Computed values

PBEsol+DMFT run on cadmium indium vanadium arsenide Cd2InVAs4 (I-4, tetragonal) finished: Sommerfeld coefficient γ = 1.432 mJ/(mol K²)
r2SCAN run on intermetallic Zr4InSn (P4/mcc, tetragonal) finished: distance to the convex hull = 91 meV atom⁻¹, cohesive energy E_c = 5.11 eV/atom, electronic density of states at the Fermi level N(E_F) = 0.72 per eV per atom, bare Sommerfeld coefficient = 10.20 mJ/(mol K²), mass per unit volume = 7.21 g/cc, formation energy per atom including spin-orbit coupling = -0.376 eV/atom
r2SCAN run on Co2AsP (P21/m, monoclinic) finished: distance to the convex hull = 63 meV atom⁻¹, cohesive energy E_c = 4.27 eV/atom, electronic density of states at the Fermi level N(E_F) = 0.31 per eV per atom, bare Sommerfeld coefficient = 2.92 mJ/(mol K²), mass per unit volume = 7.56 g/cc
r2SCAN run on Ba2CuO2F (R-3m) finished: entropy of lattice vibrations at 50 K = 33.0 J/(mol K), entropy of lattice vibrations at 100 K = 81.6 J/(mol K), entropy of lattice vibrations at 200 K = 154.8 J/(mol K), entropy of lattice vibrations at 298 K = 205.2 J/(mol K), entropy of lattice vibrations at 600 K = 303.0 J/(mol K), entropy of lattice vibrations at 1000 K = 378.0 J/(mol K)